Calculated properties

According to r2SCAN+U, TlTiVO5 (P212121) has a magnetic moment per formula unit of 0.00 μB.
According to r²SCAN, HfTi7N8 (Fm-3m) has a magnetic moment per formula unit of 0.00 μB.
According to GGA-PBEsol, PbPdF₆ (R3̄) has a magnetic moment per formula unit of 0.00 μB.
At the GGA-PBEsol level, Fe₆CoMn₂Ni₃ (P4mm) (remark: doubtful; another spin order may be lower) shows a net moment per formula unit of 12.48 μB.